DFT results

LDA predicts that HfPt6Ag in P4/mmm has a density of states N(E) averaged over approximately EF ± 0.4 eV of 0.787 states/eV per atom.